DFT results

TaAg3S4 [P-43n]; DFT (r2SCAN); conventional cell volume (16 atoms): 357.1 Å³
BaSnO3 [R-3c]; DFT (r2SCAN); unit cell volume (hexagonal axes, 30 atoms): 423.1 Å³
HgAgCuGeS4 [I-4]; PBEsol+D3(BJ); unit-cell volume: 326.3 Å³; number of formula units Z: 2
CdHgS2 [I-42d]; DFT (r2SCAN); conventional cell volume: 411.2 Å³; number of atoms in the cell: 16